Calculated properties

When orthorhombic ZrP2 in Pnma, No. 62 is calculated with r²SCAN, the colour CIELAB (L*) is 74, the colour CIELAB (a*) is 0.00, the colour CIELAB (b*) is -3 and the colour CIELAB (C*) is 3. We ran GGA-PBEsol on tetragonal LuScNb2O8 in I-4m2, No. 119 and found that its mean electron mass is 1.03 m_e. When cubic BeCuP in F-43m, No. 216 is calculated with MACE-MPA-0+D3(BJ) (machine-learned potential), the lowest optical phonon at the zone centre (negative if imaginary) is 206.4 cm⁻¹. When orthorhombic Lu2WO6 in P212121, No. 19 is calculated with r2SCAN with spin–orbit coupling, the valence spin splitting is 0.00 meV, the valence spin splitting coefficient α is 0.06 eV Å and the conduction spin splitting is 57 meV. When Cu2MgGeSeS3 in Cm is calculated with r²SCAN, the lattice thermal conductivity along a at 300 K by the Boltzmann equation in r2SCAN is 5.74 W/(m K), the lattice thermal conductivity along b at 300 K by the Boltzmann equation in r2SCAN is 5.38 W/(m K), the lattice thermal conductivity along c at 300 K by the Boltzmann equation in r2SCAN is 5.27 W/(m K), the free path beyond which half of the heat is carried at 300 K by the Boltzmann equation in r2SCAN is 142.7 nm, the mean lattice thermal conductivity with one isotope of each element at 300 K by the Boltzmann equation in r2SCAN is 5.45 W/(m K) and the share of the heat-carrying phonons' scattering that is by four-phonon collisions at 300 K by the Boltzmann equation in r2SCAN is 12.5 %. We ran r²SCAN on rhombohedral Zr4P3S in R-3m, No. 166 and found that its states at the Fermi level per eV per atom of its element (Zr 4d) is 0.70, its states at the Fermi level per eV per atom of its element (P 3p) is 0.077 and its states at the Fermi level per eV per atom of its element (S 3p) is 0.12. We ran r2SCAN+U on CrGeO4 in I41md and found that its volume is 9.4 Å³/atom. We ran PET-OMAD-S+D3(BJ) (machine-learned potential) on orthorhombic SiTe in Cmc21, No. 36 (remark: doubtful: it relaxed to a cell whose proportions differ from the given one's by over 8%) and found that its lowest optical phonon at the zone centre (negative if imaginary) is 64.23 cm⁻¹. We ran r2SCAN+U+rVV10 and HSE06 on orthorhombic NH4V(HPO3)2 in Cmc21, No. 36 and found that its electronic permittivity is 2.78, its ionic permittivity is 3.92, its refractive index is 1.67, its birefringence is 0.140, its reflectance below the gap is 0.063 and its electronic polarisability is 13.6 Å³ per formula unit. We ran HSE06 with spin–orbit coupling on Sn5TeSe4 in C2/m and found that its undoped carriers of each sign (300 K) is 6.5e+17 per cm³, its undoped carriers of each sign (600 K) is 7.5e+18 per cm³ and its undoped carriers of each sign (900 K) is 2.3e+19 per cm³. When orthorhombic AgMg2GaSe4 in Pmn21, No. 31 is calculated with HSE, the computed least direct gap is 2.60 eV. When tetragonal Co5Pd in P4/mmm, No. 123 is calculated with GGA-PBEsol, the density of states within about 0.4 eV of the Fermi level is 1.064 states/eV per atom, the spin polarisation near the Fermi level is -69.05 % and the largest spin moment on one atom is 1.812 μB. When orthorhombic HfNiGe in Pnma, No. 62 is calculated with r²SCAN, the nearest neighbours (Ni–Ge) is 2.40 Å and the nearest neighbours (Hf–Ge) is 2.72 Å. When monoclinic Sr2SnF8 in C2/m, No. 12 is calculated with r2SCAN shifted to the HSE06 gap, the refractive index at long wavelengths is 1.44, the electronic permittivity is 2.08, the refractive index at 589 nm is 1.45, the birefringence at long wavelengths is 0.024, the birefringence at 589 nm is 0.025 and the Abbe number is 94. When the B-terminated MgB2 (0001)/Ir (001) interface is calculated with r2SCAN+rVV10 (remark: this method failed its lab check), the work of separation is 5.76 J/m², the work of adhesion (at most twice the metal's surface energy) is 5.76 J/m² and the contact angle is 52 degrees. We ran r2SCAN and HSE06 on M'-fergusonite EuTaO4 and found that its electronic permittivity is 4.24, its ionic permittivity is 11.9, its refractive index is 2.06, its birefringence is 0.107, its reflectance below the gap is 0.120 and its electronic polarisability is 9.45 Å³ per formula unit.